Computed values

DFT (r2SCAN) gives Tl3VO3S (P63) a V/N of 26.0 Å³ per atom.